Holes in Mg4Se3S (space group Pm-3m) was studied in r²SCAN + spin-orbit coupling, where its maximum power factor per unit relaxation time (PF/τ) for Seebeck magnitudes ≥ 100 μV/K at 300 K equals 12 ×10¹⁰ W/(m K² s).
Within r²SCAN + spin-orbit coupling, electrons in TaRhSr2O6 (space group I4/m) is found to have a (PF/τ)_max (300 K) of 16 ×10¹⁰ W/(m K² s), a (PF/τ)_max (600 K) of 45 ×10¹⁰ W/(m K² s) and a (PF/τ)_max (900 K) of 76 ×10¹⁰ W/(m K² s).
Electrons in Pd2BaS4 (space group P21/m) was studied in r²SCAN + spin-orbit coupling (remark: The undoped crystal's own electrons and holes change the coefficient by 10 μV/K or more up to 10¹⁸ per cm³ at 900 K, and the second set's often at heavier doping and lower temperature too. Those values hang on the gap, and on giving electrons and holes the same relaxation time. r2SCAN usually makes a gap too narrow. HSE06 gives these bands a gap of 1.78 eV), where its (PF/τ)_max (300 K) equals 4.6 ×10¹⁰ W/(m K² s), its (PF/τ)_max (600 K) equals 12 ×10¹⁰ W/(m K² s) and its (PF/τ)_max (900 K) equals 19 ×10¹⁰ W/(m K² s).
Holes in TaCsB2O6 (space group Pmn21) was studied in r²SCAN + spin-orbit coupling, where its (PF/τ)_max (300 K) equals 25 ×10¹⁰ W/(m K² s), its (PF/τ)_max (600 K) equals 43 ×10¹⁰ W/(m K² s) and its (PF/τ)_max (900 K) equals 51 ×10¹⁰ W/(m K² s).
Within r²SCAN + spin-orbit coupling, electrons in BiRhTi (space group F-43m) (remark: The undoped crystal's own electrons and holes change the coefficient by 10 μV/K or more up to 10¹⁸ per cm³ at 600 K and up to 10¹⁹ at 900 K, and the second set's often at heavier doping and lower temperature too. Those values, of which some even have their sign reversed, hang on the gap, and on giving electrons and holes the same relaxation time) is found to have a (PF/τ)_max (300 K) of 32 ×10¹⁰ W/(m K² s), a (PF/τ)_max (600 K) of 60 ×10¹⁰ W/(m K² s) and a (PF/τ)_max (900 K) of 73 ×10¹⁰ W/(m K² s).
Within r²SCAN + spin-orbit coupling, electrons in C4H12CaO10 (space group P-1) (remark: The electrons are so heavy that they may hop rather than move in bands, which the calculation assumes) is found to have a (PF/τ)_max (300 K) of 5.3 ×10¹⁰ W/(m K² s), a (PF/τ)_max (600 K) of 7.6 ×10¹⁰ W/(m K² s) and a (PF/τ)_max (900 K) of 7.5 ×10¹⁰ W/(m K² s).
Electrons in BiSb3Te6 (space group Cm) was studied in HSE06 + spin-orbit coupling, where its (PF/τ)_max (300 K) equals 5.7 ×10¹⁰ W/(m K² s), its (PF/τ)_max (600 K) equals 16 ×10¹⁰ W/(m K² s) and its (PF/τ)_max (900 K) equals 28 ×10¹⁰ W/(m K² s).
Electrons in TeSe2 (space group R-3m) was studied in HSE06 + spin-orbit coupling, where its maximum power factor per unit relaxation time (PF/τ) for Seebeck magnitudes ≥ 100 μV/K at 600 K equals 3.4 ×10¹⁰ W/(m K² s) and its maximum power factor per unit relaxation time (PF/τ) for Seebeck magnitudes ≥ 100 μV/K at 900 K equals 12 ×10¹⁰ W/(m K² s).
Electrons in Rb2SiF6 (space group Fm-3m) was studied in r²SCAN + spin-orbit coupling, where its (PF/τ)_max (300 K) equals 3.1 ×10¹⁰ W/(m K² s), its (PF/τ)_max (600 K) equals 8.6 ×10¹⁰ W/(m K² s) and its (PF/τ)_max (900 K) equals 16 ×10¹⁰ W/(m K² s).
Within HSE06 + spin-orbit coupling, holes in Cd3Mg2TeS4 (space group I-4m2) is found to have a (PF/τ)_max (300 K) of 28 ×10¹⁰ W/(m K² s), a (PF/τ)_max (600 K) of 49 ×10¹⁰ W/(m K² s) and a (PF/τ)_max (900 K) of 60 ×10¹⁰ W/(m K² s).
Within r²SCAN + spin-orbit coupling, holes in Ca3SiO5 (space group P63mc) is found to have a (PF/τ)_max (300 K) of 20 ×10¹⁰ W/(m K² s), a (PF/τ)_max (600 K) of 28 ×10¹⁰ W/(m K² s) and a (PF/τ)_max (900 K) of 33 ×10¹⁰ W/(m K² s).
Within r²SCAN + spin-orbit coupling, holes in DyLiGe (space group P-62m) (remark: The undoped crystal's own electrons and holes change the coefficient by 10 μV/K or more up to 10²⁰ per cm³ at 300 K, up to 10²⁰ at 600 K and up to 10²¹ at 900 K, and the second set's often at heavier doping and lower temperature too. Those values, of which some even have their sign reversed, hang on the overlap, and on giving electrons and holes the same relaxation time. r2SCAN can close a real gap. In the DFT code and without spin-orbit coupling, HSE06 gives these bands no gap) is found to have a (PF/τ)_max (300 K) of 8.7 ×10¹⁰ W/(m K² s), a (PF/τ)_max (600 K) of 19 ×10¹⁰ W/(m K² s) and a (PF/τ)_max (900 K) of 35 ×10¹⁰ W/(m K² s).
Electrons in CsAg(NO3)2 (space group C2/m) was studied in HSE06 + spin-orbit coupling, where its (PF/τ)_max (300 K) equals 11 ×10¹⁰ W/(m K² s), its (PF/τ)_max (600 K) equals 17 ×10¹⁰ W/(m K² s) and its (PF/τ)_max (900 K) equals 18 ×10¹⁰ W/(m K² s).
Electrons in LiH4IO6·H2O (space group P-1) was studied in r²SCAN + spin-orbit coupling, where its (PF/τ)_max (300 K) equals 3.5 ×10¹⁰ W/(m K² s), its (PF/τ)_max (600 K) equals 8.5 ×10¹⁰ W/(m K² s) and its (PF/τ)_max (900 K) equals 13 ×10¹⁰ W/(m K² s).
Holes in fluorapatite (Ca5P3O12F) was studied in r²SCAN + spin-orbit coupling (remark: The holes are so heavy that they may hop rather than move in bands, which the calculation assumes), where its (PF/τ)_max (600 K) equals 6.4 ×10¹⁰ W/(m K² s).
Electrons in MgS (space group R3m) was studied in r²SCAN + spin-orbit coupling, where its maximum power factor per unit relaxation time (PF/τ) for Seebeck magnitudes ≥ 100 μV/K at 300 K equals 2.0 ×10¹⁰ W/(m K² s), its maximum power factor per unit relaxation time (PF/τ) for Seebeck magnitudes ≥ 100 μV/K at 600 K equals 4.7 ×10¹⁰ W/(m K² s) and its maximum power factor per unit relaxation time (PF/τ) for Seebeck magnitudes ≥ 100 μV/K at 900 K equals 21 ×10¹⁰ W/(m K² s).
Holes in SnPtTe (space group Pca21) was studied in r²SCAN + spin-orbit coupling (remark: The undoped crystal's own electrons and holes change the coefficient by 10 μV/K or more up to 10¹⁹ per cm³ at 300 K, up to 10²⁰ at 600 K and up to 10²⁰ at 900 K, and the second set's often at heavier doping and lower temperature too. Those values hang on the gap, and on giving electrons and holes the same relaxation time. r2SCAN usually makes a gap too narrow. HSE06 gives these bands a gap of 0.17 eV), where its maximum power factor per unit relaxation time (PF/τ) for Seebeck magnitudes ≥ 100 μV/K at 300 K equals 27 ×10¹⁰ W/(m K² s).
Electrons in GaMg2CuSe4 (space group I-42m) was studied in r²SCAN + spin-orbit coupling, where its maximum power factor per unit relaxation time (PF/τ) for Seebeck magnitudes ≥ 100 μV/K at 300 K equals 1.6 ×10¹⁰ W/(m K² s), its maximum power factor per unit relaxation time (PF/τ) for Seebeck magnitudes ≥ 100 μV/K at 600 K equals 4.5 ×10¹⁰ W/(m K² s) and its maximum power factor per unit relaxation time (PF/τ) for Seebeck magnitudes ≥ 100 μV/K at 900 K equals 17 ×10¹⁰ W/(m K² s).
Within r²SCAN + spin-orbit coupling, electrons in InPO4 (space group Pnma) is found to have a (PF/τ)_max (300 K) of 2.7 ×10¹⁰ W/(m K² s), a (PF/τ)_max (600 K) of 7.4 ×10¹⁰ W/(m K² s) and a (PF/τ)_max (900 K) of 13 ×10¹⁰ W/(m K² s).
Electrons in chalcopyrite BeGeAs2 was studied in HSE06 + spin-orbit coupling, where its (PF/τ)_max (300 K) equals 11 ×10¹⁰ W/(m K² s), its (PF/τ)_max (600 K) equals 42 ×10¹⁰ W/(m K² s) and its (PF/τ)_max (900 K) equals 88 ×10¹⁰ W/(m K² s).
Within HSE06 + spin-orbit coupling, holes in SnSO4 (space group Pnma) is found to have a (PF/τ)_max (600 K) of 26 ×10¹⁰ W/(m K² s) and a (PF/τ)_max (900 K) of 35 ×10¹⁰ W/(m K² s).
Within HSE06 + spin-orbit coupling, electrons in PtRb2Cl6 (space group Fm-3m) is found to have a (PF/τ)_max (300 K) of 9.8 ×10¹⁰ W/(m K² s), a (PF/τ)_max (600 K) of 24 ×10¹⁰ W/(m K² s) and a (PF/τ)_max (900 K) of 35 ×10¹⁰ W/(m K² s).
Within HSE06 + spin-orbit coupling, holes in Hf2Y2O5Se2 (space group I4/mmm) is found to have a (PF/τ)_max (300 K) of 4.3 ×10¹⁰ W/(m K² s), a (PF/τ)_max (600 K) of 7.7 ×10¹⁰ W/(m K² s) and a (PF/τ)_max (900 K) of 11 ×10¹⁰ W/(m K² s).
Within r²SCAN + spin-orbit coupling, holes in ordered Cd0.125Zn0.875Se (space group F-43m) is found to have a (PF/τ)_max (300 K) of 7.0 ×10¹⁰ W/(m K² s), a (PF/τ)_max (600 K) of 24 ×10¹⁰ W/(m K² s) and a (PF/τ)_max (900 K) of 41 ×10¹⁰ W/(m K² s).